First-principles data

Within r2SCAN meta-GGA, Hg2WMoO8 [Pc] is found to have a volume of the unit cell of 338.2 Å³ and a number of formula units Z of 2.